| compound | space group | functional | maximum polar LO phonon wavenumber [cm^-1] |
|---|---|---|---|
| monoclinic RbLuS₂O₈ | P2/c | DFT-r2SCAN | 1300 |